Simulation summary

Compound	Space group	Case	Functional	Lowest optical phonon at the zone centre (negative if imaginary) [cm⁻¹]
YV2Ga2	I4/mmm	pressurized to 5 GPa	HISS	156.9
GaB4AsSb4	R3m	-	PET-OMAD-S (machine-learned potential)	51.19